First-principles data

- Al3 Co2 Pt1, (110) slab, about 8 Å thick (on the ordered crystal's own axes), with Si for the outermost Al: PBEsol+DMFT largest lasting magnetic moment of any d shell in the paramagnetic regime 0.453 μB, maximum instantaneous local moment of a d shell 1.406 μB, QP mass enhancement 1.637
- Ti2Se (space group P63/mmc), on the lattice of Zr2Se: PBEsol+DMFT largest lasting magnetic moment of any d shell in the paramagnetic regime 0.217 μB, maximum instantaneous local moment of a d shell 1.678 μB, QP mass enhancement 1.334
- Ba1 Hf1 Nb1 O6 Pb1 (space group #129): PBEsol+DMFT largest lasting magnetic moment of any d shell in the paramagnetic regime 0.404 μB, maximum instantaneous local moment of a d shell 1.480 μB, QP mass enhancement 1.409
- Hf1 O8 Ru1 W2 (space group #35), Cl on the O site (site 1 of 4), 1 in 16: PBEsol+DMFT largest lasting magnetic moment of any d shell in the paramagnetic regime 0.256 μB, maximum instantaneous local moment of a d shell 1.421 μB
- Al1 N1 V2 (space group #166): PBEsol+DMFT largest lasting magnetic moment of any d shell in the paramagnetic regime 0.376 μB, maximum instantaneous local moment of a d shell 1.852 μB
- C2 V2 Zr1 (space group #71): PBEsol+DMFT largest lasting magnetic moment of any d shell in the paramagnetic regime 0.092 μB, maximum instantaneous local moment of a d shell 1.748 μB, QP mass enhancement 1.157
- Sr2NiO3Cl (space group P4/nmm), (100) surface, 3.8 Å film: PBEsol+DMFT largest lasting magnetic moment of any d shell in the paramagnetic regime 1.052 μB, maximum instantaneous local moment of a d shell 1.494 μB, QP mass enhancement 2.984
- Co1 Hf1 In1 Ir1 (space group #216), Zn on the Co site, 1 in 8: PBEsol+DMFT largest lasting magnetic moment of any d shell in the paramagnetic regime 0.832 μB, maximum instantaneous local moment of a d shell 1.555 μB
- As1 Ba1 O6 Rh1 (space group #149): PBEsol+DMFT largest lasting magnetic moment of any d shell in the paramagnetic regime 1.281 μB, maximum instantaneous local moment of a d shell 1.810 μB
- Mn2PdAu3 (space group Cmmm), neutral Au vacancy (next to 4 Au, 6 Mn and 2 Pd), 36-atom cell: PBEsol+DMFT largest lasting magnetic moment of any d shell in the paramagnetic regime 4.037 μB, maximum instantaneous local moment of a d shell 4.107 μB
- S5 Se1 Ta1 V2 (space group #156): PBEsol+DMFT largest lasting magnetic moment of any d shell in the paramagnetic regime 0.592 μB, maximum instantaneous local moment of a d shell 1.860 μB, QP mass enhancement 1.452
- Ge4 Ir1 Rh1 (space group #123): PBEsol+DMFT largest lasting magnetic moment of any d shell in the paramagnetic regime 0.000 μB, maximum instantaneous local moment of a d shell 1.147 μB, QP mass enhancement 1.012
- Mn1 S5 Se1 Ti2 (space group #8): PBEsol+DMFT largest lasting magnetic moment of any d shell in the paramagnetic regime 2.985 μB, maximum instantaneous local moment of a d shell 3.244 μB
- Cr1 Fe3 Ta2 (space group #166), vanadium on the Cr site, 1 in 4: PBEsol+DMFT largest lasting magnetic moment of any d shell in the paramagnetic regime 0.441 μB, maximum instantaneous local moment of a d shell 1.961 μB
- ZnTiIrGa (space group F-43m), on the lattice of MgTiIrGa: PBEsol+DMFT largest lasting magnetic moment of any d shell in the paramagnetic regime 0.000 μB, maximum instantaneous local moment of a d shell 1.607 μB
- B6 Cr1 Ta2 (space group #191), P on the B site (site 1 of 2), 1 in 24: PBEsol+DMFT largest lasting magnetic moment of any d shell in the paramagnetic regime 1.510 μB, maximum instantaneous local moment of a d shell 2.379 μB
- N5 Ta2 Ti3 (space group #187): PBEsol+DMFT largest lasting magnetic moment of any d shell in the paramagnetic regime 0.239 μB, maximum instantaneous local moment of a d shell 1.446 μB, QP mass enhancement 1.259
- Au4 Ni1 (space group #139): PBEsol+DMFT largest lasting magnetic moment of any d shell in the paramagnetic regime 0.370 μB, maximum instantaneous local moment of a d shell 1.008 μB, QP mass enhancement 1.828
- Pd3Ni13 (space group P-6m2): PBEsol+DMFT largest lasting magnetic moment of any d shell in the paramagnetic regime 0.419 μB, maximum instantaneous local moment of a d shell 1.046 μB, QP mass enhancement 2.499
- Co1 Ir1 Mg1 Zr1 (space group #216): PBEsol+DMFT largest lasting magnetic moment of any d shell in the paramagnetic regime 0.233 μB, maximum instantaneous local moment of a d shell 1.430 μB, QP mass enhancement 1.448
- Cl6 Cr1 Na1 Tl2 (space group #164): PBEsol+DMFT largest lasting magnetic moment of any d shell in the paramagnetic regime 3.054 μB, maximum instantaneous local moment of a d shell 3.214 μB
- MoPt2-type VPt₂ (space group #71), +2% biaxial strain in the (001) plane: PBEsol+DMFT largest lasting magnetic moment of any d shell in the paramagnetic regime 0.368 μB, maximum instantaneous local moment of a d shell 1.940 μB, QP mass enhancement 1.308
- Fe1 Mn1 O3 (space group #11): PBEsol+DMFT largest lasting magnetic moment of any d shell in the paramagnetic regime 3.780 μB, maximum instantaneous local moment of a d shell 3.810 μB
- O6 Ru2 Sr1 (space group #162), +0.75% biaxial strain in the (11-20) plane: PBEsol+DMFT largest lasting magnetic moment of any d shell in the paramagnetic regime 0.839 μB, maximum instantaneous local moment of a d shell 1.871 μB, QP mass enhancement 2.010
- Al1 Co5 Nb1 Ti1 (space group #123), Zr on the Ti site, 1 in 4: PBEsol+DMFT largest lasting magnetic moment of any d shell in the paramagnetic regime 0.446 μB, maximum instantaneous local moment of a d shell 1.738 μB
- Ag2 Co2 Ni1 (space group #107): PBEsol+DMFT largest lasting magnetic moment of any d shell in the paramagnetic regime 1.178 μB, maximum instantaneous local moment of a d shell 1.723 μB, QP mass enhancement 3.315
- In1 N2 S1 Ti4 (space group #187), +2.4% biaxial strain in the (11-20) plane: PBEsol+DMFT largest lasting magnetic moment of any d shell in the paramagnetic regime 0.131 μB, maximum instantaneous local moment of a d shell 1.556 μB, QP mass enhancement 1.215
- C54 TiGe2 (space group Fddd), -0.5% biaxial strain in the (001) plane: PBEsol+DMFT largest lasting magnetic moment of any d shell in the paramagnetic regime 0.073 μB, maximum instantaneous local moment of a d shell 1.638 μB, QP mass enhancement 1.113
- Nb3 Ni1 Se6 (space group #182): PBEsol+DMFT (remark: not the ground state) largest lasting magnetic moment of any d shell in the paramagnetic regime 0.569 μB, maximum instantaneous local moment of a d shell 1.710 μB
- CoPt6In (space group P4/mmm): PBEsol+DMFT (remark: not the ground state) largest lasting magnetic moment of any d shell in the paramagnetic regime 1.654 μB, maximum instantaneous local moment of a d shell 1.913 μB, QP mass enhancement 2.401
- La3 N6 Ta2, (101) slab, about 12 Å thick, with Cr for the outermost Ta: PBEsol+DMFT largest lasting magnetic moment of any d shell in the paramagnetic regime 1.989 μB, maximum instantaneous local moment of a d shell 2.527 μB
- Al1 Fe2 Hf1 (space group #225), +2% uniaxial strain along [110]: PBEsol+DMFT largest lasting magnetic moment of any d shell in the paramagnetic regime 0.477 μB, maximum instantaneous local moment of a d shell 1.727 μB, QP mass enhancement 1.583